Simulation summary

* CdMg3S4 in P-43m, H_i: the study of a defect in DD-RSH-CAM (with r2SCAN's lattice and size correction) defect's acceptor level by DD-RSH-CAM, above the valence-band top 3.16 eV, defect's deepest level by DD-RSH-CAM, from the nearer band edge 1.56 eV, interstitial hydrogen's donor level below the conduction-band bottom, by DD-RSH-CAM 1.56 eV, formation energy of interstitial H⁺ at the valence-band top, from H2 gas, by DD-RSH-CAM -0.97 eV
* 2H-vanadium disulfide: r2SCAN+SOC orbital moments (spins along c, V) -0.008 μB, orbital moments (spins along a, V) -0.004 μB
* Pb3Cs2Br8 in C2/m: r2SCAN+rVV10 calculated band gap 3.42 eV
* NiFe6Ge in P4/mmm: DFT (PBEsol) formation energy -0.04 eV/atom